Computed values

At the PBEsol0 level, Bi2AsSe2 (#12) shows a unit cell volume of 536.8 Å³ and a number of atoms in the cell of 20.
According to r2SCAN, Ti3ZrRu4 (Pmmm) has a unit cell volume of 121.3 Å³ and a number of formula units Z of 1.
At the r2SCAN level, CrRhSnO6 (P42nm) shows a unit cell volume of 192.1 Å³, a number of atoms in the cell of 18 and a volume per atom of 10.67 Å³.
At the r2SCAN+D4 level, β-MgCl2 (#164) shows a unit cell volume (3 atoms) of 66.51 Å³.
According to SevenNet-0 (machine-learned potential), KYHf2O6 (P4/mmm) has a unit cell volume of 137.4 Å³ and a number of formula units Z of 1.
At the MACE-MPA-0 (machine-learned potential) level, Ni3AuBi8 (#148) shows a unit cell volume (hexagonal axes) of 907.8 Å³ and a number of atoms in the cell of 36.
At the OFR2 level, ordered BiSe0.2S0.8 (#71) shows a unit cell volume (20 atoms) of 500.9 Å³ and a volume per atom of 25.04 Å³.
At the MACE-MPA-0 (machine-learned potential) level, LiPt2InF8 (#97) shows a unit cell volume of 323.4 Å³, a number of atoms in the cell of 24 and a volume per atom of 13.48 Å³.